scrutinyite (lead dioxide)
functional: r²SCAN with HSE06 band edges
n-type pinning energy below the conduction band minimum: -3.19 eV

gamma-bismuth triborate (space group P2_1/c)
functional: r²SCAN with HSE06 band edges
n-type pinning energy below the conduction band minimum: 1.11 eV